crystal	symmetry	method	remark	result
RuCoTiGe	F-43m	r²SCAN+SOC	-	anisotropy constant K -0.18 MJ/m³; magnetic anisotropy energy (MAE) -0.061 meV per magnetic atom
Ir<sub>3</sub>FeY<sub>2</sub>	R-3m	r²SCAN+SOC	-	anisotropy constant K 4.52 MJ/m³
ScFe2Ge2	Pbcm	r²SCAN+SOC	-	anisotropy constant K 0.049 MJ/m³; magnetic anisotropy energy (MAE) 0.011 meV per magnetic atom
Fr2TlFeO4	I-4	r²SCAN+SOC	-	anisotropy constant K -0.12 MJ/m³; magnetic anisotropy energy (MAE) -0.13 meV per magnetic atom
IrRbF<sub>6</sub>	R-3m	r²SCAN+SOC	may be wrong, to judge by measurements	anisotropy constant K -45.9 MJ/m³; magnetic anisotropy energy (MAE) -37 meV per magnetic atom
Ta2Fe3Al	P63/mmc	r²SCAN+SOC	-	anisotropy constant K 4.69 MJ/m³; magnetic anisotropy energy (MAE) 0.80 meV per magnetic atom
MnF<sub>4</sub>	I4<sub>1</sub>md	r²SCAN+SOC	-	anisotropy constant K 0.22 MJ/m³; magnetic anisotropy energy (MAE) 0.078 meV per magnetic atom; μ₀H_K 0.89 T; hardness parameter κ 0.85; BH_max limit 75 kJ/m³; net spin magnetization 0.61 T
Zn<sub>3</sub>AuMn	Cmcm	r²SCAN+SOC	-	anisotropy constant K 1.02 MJ/m³; magnetic anisotropy energy (MAE) 0.47 meV per magnetic atom
GaRuCoTa	F-43m	r²SCAN+SOC	-	anisotropy constant K -1.10 MJ/m³; magnetic anisotropy energy (MAE) -0.38 meV per magnetic atom
VTaMg<sub>2</sub>O<sub>6</sub>	R3	r²SCAN+SOC	-	anisotropy constant K 0.040 MJ/m³
PbFe<sub>2</sub>As<sub>2</sub>O<sub>10</sub>H<sub>2</sub>	C2/m	r²SCAN+SOC	-	anisotropy constant K 0.24 MJ/m³; magnetic anisotropy energy (MAE) 0.15 meV per magnetic atom
MnW<sub>4</sub>	I4/m	r²SCAN+SOC	-	anisotropy constant K -16.1 MJ/m³; magnetic anisotropy energy (MAE) -7.7 meV per magnetic atom
tetragonal CuMnAs	-	r²SCAN+SOC	-	anisotropy constant K -0.50 MJ/m³; magnetic anisotropy energy (MAE) -0.14 meV per magnetic atom
Co<sub>2</sub>Fe<sub>8</sub>Si	C2/m	r²SCAN+SOC	-	anisotropy constant K 0.88 MJ/m³; magnetic anisotropy energy (MAE) 0.069 meV per magnetic atom; μ₀H_K 0.98 T; hardness parameter κ 0.47; BH_max limit 992 kJ/m³; net spin magnetization 2.25 T
Pt<sub>5</sub>Mn	Cmmm	r²SCAN+SOC	-	anisotropy constant K 2.74 MJ/m³; magnetic anisotropy energy (MAE) 1.6 meV per magnetic atom; μ₀H_K 10 T; hardness parameter κ 2.81; BH_max limit 87 kJ/m³; net spin magnetization 0.66 T
IrFe<sub>3</sub>Nb<sub>2</sub>	P6<sub>3</sub>/mmc	r²SCAN+SOC	-	anisotropy constant K -6.15 MJ/m³; magnetic anisotropy energy (MAE) -1.1 meV per magnetic atom
Co4Rh5	I4/mmm	r²SCAN+SOC	-	anisotropy constant K -1.05 MJ/m³; magnetic anisotropy energy (MAE) -0.19 meV per magnetic atom; net spin magnetization 1.23 T
TcMgBr<sub>6</sub>	P-31m	r²SCAN+SOC	-	anisotropy constant K 0.065 MJ/m³; magnetic anisotropy energy (MAE) 0.095 meV per magnetic atom
Pt<sub>2</sub>Co<sub>2</sub>V	Cmcm	r²SCAN+SOC	-	anisotropy constant K 7.14 MJ/m³; magnetic anisotropy energy (MAE) 0.98 meV per magnetic atom; μ₀H_K 45 T; hardness parameter κ 7.54; BH_max limit 31 kJ/m³; net spin magnetization 0.40 T
Fe<sub>3</sub>Mn<sub>5</sub>	Cmmm	r²SCAN+SOC	-	anisotropy constant K 0.38 MJ/m³; magnetic anisotropy energy (MAE) 0.030 meV per magnetic atom; μ₀H_K 0.94 T; hardness parameter κ 0.68; BH_max limit 206 kJ/m³; net spin magnetization 1.02 T
VTiAc<sub>2</sub>S<sub>6</sub>	P2<sub>1</sub>/c	r²SCAN+SOC	-	anisotropy constant K 0.012 MJ/m³
CoSrSeO<sub>6</sub>	C2	r²SCAN+SOC	-	anisotropy constant K 0.17 MJ/m³; magnetic anisotropy energy (MAE) 0.12 meV per magnetic atom; net spin magnetization 0.11 T
Ti<sub>2</sub>Hf	P6/mmm	r²SCAN+SOC	-	anisotropy constant K 1.04 MJ/m³; magnetic anisotropy energy (MAE) 0.19 meV per magnetic atom
AgFeC<sub>2</sub>O<sub>6</sub>	R-3	r²SCAN+SOC	-	anisotropy constant K 0.071 MJ/m³; magnetic anisotropy energy (MAE) 0.048 meV per magnetic atom
AgCdF6	P-1, triclinic	r²SCAN+SOC	-	anisotropy constant K 0.31 MJ/m³; magnetic anisotropy energy (MAE) 0.22 meV per magnetic atom
MnSrGe<sub>2</sub>S<sub>6</sub>	C2/c	r²SCAN+SOC	-	anisotropy constant K 0.0071 MJ/m³; magnetic anisotropy energy (MAE) 0.011 meV per magnetic atom